Simulation summary

* La$_{3}$Co$_{2}$Zn$_{2}$ (No. 12): r2SCAN d(log moment)/d(log volume) 0.99, bulk modulus under hydrostatic loading 51.0 GPa
* MnNiCl$_{6}$ (No. 162), neutral chlorine self-interstitial (Cl$_\text{i}$), 24-atom supercell, elemental reference states: HSE06 (remark: doubtful: it includes the strain energy of another functional's geometry) energy of formation 1.1 eV
* Sr$_{2}$PdH$_{6}$ (No. 139): r2SCAN α$_{s}$ (opaque sample) 44 %, width of the hyperbolic region 2.33 eV, mean ε2 over 800–2500 nm (interband only, no Drude term) 3.5
* ordered Mg$_{0.5}$Hg$_{0.5}$Se (No. 31): HSE06+SOC electrical conductivity per relaxation time σ/τ of the undoped material at 900 K 0.0016 ×10¹⁸ per Ω m s
* TlAgO$_{2}$ (No. 166): r2SCAN bulk modulus B$_{0}$ 105 GPa
* Ti$_{3}$Ga$_{2}$Al (No. 65): r2SCAN CIE L* 75, a* value 1, b* coordinate in CIELAB colour space 0.00, C*$_{ab}$ 1
* SrCu2GaSi (Imm2): r2SCAN elastic constant C$_{44}$ 42.6 GPa, elastic constant C$_{55}$ 52.5 GPa, elastic constant C$_{66}$ 29.8 GPa
* Pb$_{2}$O$_{3}$ (No. 14): r2SCAN hole effective mass at 27 degrees from the direction perpendicular to the ab plane 1.5 m_0, hole eff. mass (27° from a) 2.8 m_0, b-axis hole effective mass 2.9 m_0
* Fe$_{4}$CoGe$_{2}$ (No. 166): r2SCAN formation energy from the elements 0.0 eV/atom
* C$_{5}$H$_{8}$O$_{3}$ (No. 15): r²SCAN+rVV10 energy offset between the first and second valence bands 0.00 eV
* Pd$_{2}$CuGe$_{4}$ (No. 166): r2SCAN reflectivity for light of wavelength 450 nm 65 %, reflectivity for light of wavelength 550 nm 67 %, reflectivity for light of wavelength 633 nm 65 %, reflectivity for light of wavelength 650 nm 66 %
* Sr$_{3}$HfV$_{2}$O$_{9}$ (No. 5): r²SCAN+U 5d orbital population per Hf atom (occupied states) 1.8, Hf 5d-band center vs. VBM (occupied states) -4.48 eV, 3d orbital population per V atom (occupied states) 2.9, V 3d-band center vs. VBM (occupied states) -3.74 eV, 2p orbital population per O atom (occupied states) 5.1, O 2p-band center vs. VBM (occupied states) -3.52 eV
* ordered InAs$_{0.25}$P$_{0.75}$ (No. 38): Boltzmann equation in r²SCAN proportion of κ$_{L}$ due to wave-like phonon tunnelling at room temperature (Boltzmann equation, r2SCAN) 0.21 %, κ$_{L}$,max/κ$_{L}$,min at room temperature (r2SCAN, BTE) 1.15, lowest principal lattice thermal conductivity at room temperature from the phonon Boltzmann equation with r2SCAN force constants 32.86 W m-1 K-1, mean relative spectral width of the phonon modes at room temperature from Boltzmann transport theory at the r²SCAN level 0.61 %, κ$_{l}$,avg (300 K, phonon BTE, r2SCAN) 35.27 W m-1 K-1
* K5TlF6 (C2/m): r2SCAN 2p orbital population per F atom (occupied states) 5.8, F 2p-band center vs. VBM (occupied states) -1.87 eV
* EuSi2 on AlGaSb2(110): r2SCAN interfacial energy 0.132 J m-2
* Ho$_{2}$Rh$_{3}$Ge$_{5}$ (No. 72): r2SCAN formation energy from the elements -0.8 eV/atom